First-principles data

compound  theory  remark  separation work [J m⁻²]
hexagonal carbon (0001)/cubic germanium (100) interface  r2SCAN+rVV10  this method failed a lab check: work of separation  0.23